Calculated properties

Compound	Space group	Theory	Electron–phonon coupling constant times mean square phonon energy (r2SCAN, including any spin–orbit correction) [meV²]	ω_log (r2SCAN, with any SOC correction) [meV]
CaIn	I4/mmm, no. 139	r2SCAN meta-GGA	56	10.4